Within r2SCAN, K5Eu2Si4O13F [P21/m] is found to have a 3p orbital population per K atom (occupied states) of 6.0, a VBM-referenced center of mass of the occupied K 3p partial DOS of -12.29 eV, a 5d orbital population per Eu atom (occupied states) of 1.2, a VBM-referenced center of mass of the occupied Eu 5d partial DOS of -2.96 eV, a 4f orbital population per Eu atom (occupied states) of 6.2 and a VBM-referenced center of mass of the occupied Eu 4f partial DOS of -0.86 eV.